Computed values

BiSiTe3 (P-31m, No. 162); DFT-r2SCAN; temperature coefficient of the valence band edge at 300 K (fixed lattice): 0.03 meV/K; VBM ZPR (fixed lattice): 16 meV; VB edge energy shift ΔE_v at 300 K excluding lattice expansion: 22 meV